Within r²SCAN, Al1 Pd4 Sn3 Y2 (space group P4̄m2) is found to have a volume of the conventional unit cell (Z = 1) of 207.6 Å³.
B30 Cd3 Cs1 Mg6 Ti11 Zn1 (space group P31m) was studied in GGA-PBEsol, where its volume of the conventional unit cell equals 616.7 Å³ and its number of formula units Z equals 1.
Ag2 Al3 Ni1 (space group P4/mmm) was studied in r²SCAN, where its volume of the conventional unit cell (Z = 1) equals 87.77 Å³.
Within r²SCAN, Ni3 Rh1 (space group Pmmn) is found to have a volume of the conventional unit cell of 91.97 Å³ and a number of atoms in the cell of 8.
F1 H1 Sr1 (space group P4/nmm) was studied in MS0, where its volume of the conventional unit cell (Z = 2) equals 99.77 Å³ and its volume per atom equals 16.63 Å³.
NiFeF4 (space group Pnc2) was studied in r2SCAN+U, where its volume of the conventional unit cell equals 138.8 Å³ and its number of atoms in the cell equals 12.
Within r2SCAN+U, Magnéli phase Ti₆O₁₁ is found to have a volume of the conventional unit cell (Z = 2) of 362.4 Å³.
F2 Fe2 O1 S2 Sr2 (space group I4/mmm) was studied in PET-OMat-S (machine-learned potential), where its volume of the conventional unit cell equals 307.7 Å³ and its number of atoms in the cell equals 18.